Calculated properties

crystal	space group	case	functional	result
ScZrMnCo3	R3m, #160	-	r2SCAN	orbital-resolved DOS at EF for Sc 3d (eV⁻¹ per Sc atom) 0.49; orbital-resolved DOS at EF for Zr 4d (eV⁻¹ per Zr atom) 0.47; orbital-resolved DOS at EF for Mn 3d (eV⁻¹ per Mn atom) 0.55; orbital-resolved DOS at EF for Co 3d (eV⁻¹ per Co atom) 0.63
LaRhAuGe2	P4/nmm, #129	-	r2SCAN	unscreened Drude plasma energy 4.75 eV; minimum principal-axis bare plasma energy ħω_p,min 3.77 eV; energy of the lowest-lying plasmon 13.03 eV; localised surface plasmon Q factor (−ε1/ε2) for 633 nm light 0.17; percentage of solar radiation absorbed by an opaque slab 43 %; luminous transmittance of a 10 nm thick film 36 %
Sr3Cu4	Cmcm, #63	-	r2SCAN	stiffness matrix element C11 71.6 GPa; stiffness matrix element C12 30.6 GPa; stiffness matrix element C13 35.0 GPa; stiffness matrix element C22 55.9 GPa; stiffness matrix element C23 24.9 GPa; stiffness matrix element C33 52.1 GPa
LaBiTe	Pnma	-	r2SCAN+rVV10 shifted to the HSE06 gap	computed absorption onset relative to the band gap 0.62 eV; lowest photon energy with direct absorption coefficient α_dir ≥ 10 μm⁻¹ 1.32 eV; absorption coefficient at 589 nm from direct transitions 35 per μm; photovoltaic efficiency limit of a 0.5 μm film from direct optical transitions 8.2 %
KGd2CuSe4	Cmcm, #63	300 K	r2SCAN+rVV10	median mean free path of heat-carrying phonons 28 nm; median speed of heat-carrying phonons 1.8 km s⁻¹; median τ of heat-carrying phonons 14 ps
RbK2InBr4	P2/m, #10	-	r2SCAN+rVV10	Vzz(Rb) -0.58 ×10²¹ V/m²; η of the EFG at Rb 0.79; magnitude of e²qQ/h at the Rb site 1.86 MHz; highest-frequency Rb NQR line 1.02 MHz; Vzz(In) -0.55 ×10²¹ V/m²; η of the EFG at In 0.01
RaAu2S2	I41/amd, #141	(105) slab	r2SCAN	γ_surf 0.48 J m⁻²
Ca2NiAl4Ge2	I4/mmm, #139	-	r2SCAN	reflectance trough wavelength 430 nm; reflectivity at the dip wavelength 51 %